HSE06 run on amorphous ZrO2, Ir on Zr's site (remark: this method missed its lab check; a learned potential made the glass; only 2 of 6 sites gave a value) finished: σ of the vertical level E − EV over sites, q = -1 → -2 = 0.10 eV
HSE06 run on O0.6667Ti0.3333 glass, Ag interstitial defect (remark: this method missed its lab check; a learned potential made the glass) finished: σ of the vertical level E − EV over sites, q = +2 → +1 = 0.19 eV, σ of the vertical level E − EV over sites, q = +1 → +2 = 0.17 eV
HSE06 run on amorphous HfO2, Os on Hf's site (remark: this method missed its lab check; a learned potential made the glass) finished: σ of the vertical level E − EV over sites, q = -1 → -2 = 0.14 eV, σ of the vertical level E − EV over sites, q = -2 → -1 = 0.34 eV
HSE06 run on amorphous Ta2O5, Hf on Ta's site (remark: this method missed its lab check; a learned potential made the glass) finished: σ of the vertical level E − EV over sites, q = 0 → -1 = 0.33 eV